Calculations on the W-Re compound W3Re (Fm-3m) with r2SCAN meta-GGA yield a net magnetic moment of 0.00 μB/formula unit.
Calculations on the Ru-Co compound RuCo (R-3m) with GGA-PBEsol (remark: not the ground state) yield a total spin moment of 0.89 μB per formula unit.
With HSE12, we obtain for cubic chromium mononitride (remark: not the ground state) a total magnetic moment of 2.98 μB/formula unit.
Calculations on barium niobium oxide (BaNb2O5) (Cmmm) with r2SCAN meta-GGA yield a net magnetic moment per formula unit of 0.00 μB.